First-principles data

NaLiSr₆Ir₂O₁₂ in No. 155; PBEsol; unit-cell volume (hexagonal axes, 66 atoms) 895.2 Å³
Ge₂NbO₆ in No. 12; r2SCAN; unit-cell volume 727.9 Å³; number of atoms in the cell 72; volume per atom 10.11 Å³